{"formula": "tetragonal scheelite VBiO4", "sg": "I4_1/a", "xc": "DFT-r2SCAN", "max. phonon frequency [cm⁻¹]": 887, "highest zone-centre LO frequency [cm⁻¹]": 887, "DOS-weighted average phonon frequency ωav [cm⁻¹]": 344, "ΘD from the first moment of the phonon DOS [K]": 660, "width of the largest phonon bandgap [cm⁻¹]": 231, "vibrational energy at 0 K [meV/atom]": 64.0}
{"formula": "BaF4", "sg": "P2_1/m", "xc": "DFT-r2SCAN", "max. phonon frequency [cm⁻¹]": 598, "DOS-weighted average phonon frequency ωav [cm⁻¹]": 214, "ΘD from the first moment of the phonon DOS [K]": 411, "width of the largest phonon bandgap [cm⁻¹]": 109, "vibrational energy at 0 K [meV/atom]": 39.9, "specific heat capacity at constant volume cV (T = 298 K) [J g⁻¹ K⁻¹]": 0.524}
{"formula": "wurtz-stannite GaCd2AgSe4", "sg": "Pmn2_1", "xc": "r2SCAN+rVV10", "max. phonon frequency [cm⁻¹]": 260, "highest zone-centre LO frequency [cm⁻¹]": 260, "DOS-weighted average phonon frequency ωav [cm⁻¹]": 132, "ΘD from the first moment of the phonon DOS [K]": 253, "width of the largest phonon bandgap [cm⁻¹]": 27, "vibrational energy at 0 K [meV/atom]": 24.5}
{"formula": "Sr6Se5S", "sg": "C2/m", "xc": "r2SCAN+rVV10", "max. phonon frequency [cm⁻¹]": 232, "highest zone-centre LO frequency [cm⁻¹]": 232, "DOS-weighted average phonon frequency ωav [cm⁻¹]": 127, "ΘD from the first moment of the phonon DOS [K]": 243, "width of the largest phonon bandgap [cm⁻¹]": 0, "vibrational energy at 0 K [meV/atom]": 23.6}
{"formula": "SrAl(PO4)2", "sg": "P-3m1", "xc": "DFT-r2SCAN", "remark": "has imaginary modes; may be too low, without LO-TO splitting", "max. phonon frequency [cm⁻¹]": 1127}
{"formula": "BaSe3", "sg": "P-421m", "xc": "r2SCAN+rVV10", "max. phonon frequency [cm⁻¹]": 255, "highest zone-centre LO frequency [cm⁻¹]": 255, "DOS-weighted average phonon frequency ωav [cm⁻¹]": 117, "ΘD from the first moment of the phonon DOS [K]": 225, "width of the largest phonon bandgap [cm⁻¹]": 93, "vibrational energy at 0 K [meV/atom]": 21.8}
{"formula": "zinc blende MnSe", "sg": "F-43m", "measured": "MnSe (cubic, Fm-3m): Debye temperature = 360 K", "xc": "DFT-r2SCAN", "max. phonon frequency [cm⁻¹]": 255, "DOS-weighted average phonon frequency ωav [cm⁻¹]": 151, "ΘD from the first moment of the phonon DOS [K]": 289, "width of the largest phonon bandgap [cm⁻¹]": 19, "vibrational energy at 0 K [meV/atom]": 28.0, "specific heat capacity at constant volume cV (T = 298 K) [J g⁻¹ K⁻¹]": 0.353}
{"formula": "WTi", "sg": "Cmmm", "xc": "DFT-r2SCAN", "max. phonon frequency [cm⁻¹]": 290, "DOS-weighted average phonon frequency ωav [cm⁻¹]": 171, "ΘD from the first moment of the phonon DOS [K]": 328, "width of the largest phonon bandgap [cm⁻¹]": 0, "vibrational energy at 0 K [meV/atom]": 31.8, "specific heat capacity at constant volume cV (T = 298 K) [J g⁻¹ K⁻¹]": 0.202}
{"formula": "Pt3Sr2O9", "sg": "I23", "xc": "DFT-r2SCAN", "remark": "may be too low, without LO-TO splitting", "max. phonon frequency [cm⁻¹]": 669}
{"formula": "CoGa3", "sg": "P42/mnm", "xc": "DFT-r2SCAN", "max. phonon frequency [cm⁻¹]": 330, "DOS-weighted average phonon frequency ωav [cm⁻¹]": 165, "ΘD from the first moment of the phonon DOS [K]": 317, "width of the largest phonon bandgap [cm⁻¹]": 0, "vibrational energy at 0 K [meV/atom]": 30.8, "specific heat capacity at constant volume cV (T = 298 K) [J g⁻¹ K⁻¹]": 0.349}
{"formula": "PtCs2H6", "sg": "Fm-3m", "xc": "DFT-r2SCAN", "max. phonon frequency [cm⁻¹]": 2127, "DOS-weighted average phonon frequency ωav [cm⁻¹]": 762, "ΘD from the first moment of the phonon DOS [K]": 1461, "width of the largest phonon bandgap [cm⁻¹]": 818, "vibrational energy at 0 K [meV/atom]": 141.7, "specific heat capacity at constant volume cV (T = 298 K) [J g⁻¹ K⁻¹]": 0.251}
{"formula": "BaMoO6Se", "sg": "P2_1/c", "xc": "DFT-r2SCAN", "max. phonon frequency [cm⁻¹]": 921, "highest zone-centre LO frequency [cm⁻¹]": 919, "DOS-weighted average phonon frequency ωav [cm⁻¹]": 357, "ΘD from the first moment of the phonon DOS [K]": 685, "width of the largest phonon bandgap [cm⁻¹]": 91, "vibrational energy at 0 K [meV/atom]": 66.4}
{"formula": "CuPt-ordered AlGaAs2", "xc": "DFT-r2SCAN", "max. phonon frequency [cm⁻¹]": 385, "highest zone-centre LO frequency [cm⁻¹]": 385, "DOS-weighted average phonon frequency ωav [cm⁻¹]": 211, "ΘD from the first moment of the phonon DOS [K]": 405, "width of the largest phonon bandgap [cm⁻¹]": 65, "vibrational energy at 0 K [meV/atom]": 39.2}
{"formula": "IrBaF6", "sg": "R-3", "xc": "DFT-r2SCAN", "max. phonon frequency [cm⁻¹]": 626, "highest zone-centre LO frequency [cm⁻¹]": 617, "DOS-weighted average phonon frequency ωav [cm⁻¹]": 268, "ΘD from the first moment of the phonon DOS [K]": 513, "width of the largest phonon bandgap [cm⁻¹]": 182, "vibrational energy at 0 K [meV/atom]": 49.8}
{"formula": "SnTi3O8", "sg": "P2", "xc": "DFT-r2SCAN", "max. phonon frequency [cm⁻¹]": 827, "highest zone-centre LO frequency [cm⁻¹]": 827, "DOS-weighted average phonon frequency ωav [cm⁻¹]": 393, "ΘD from the first moment of the phonon DOS [K]": 754, "width of the largest phonon bandgap [cm⁻¹]": 0, "vibrational energy at 0 K [meV/atom]": 73.1}
{"formula": "NiSn(BO3)2", "sg": "R-3", "xc": "r2SCAN+U", "max. phonon frequency [cm⁻¹]": 1389, "highest zone-centre LO frequency [cm⁻¹]": 1389, "DOS-weighted average phonon frequency ωav [cm⁻¹]": 547, "ΘD from the first moment of the phonon DOS [K]": 1049, "width of the largest phonon bandgap [cm⁻¹]": 284, "vibrational energy at 0 K [meV/atom]": 101.7}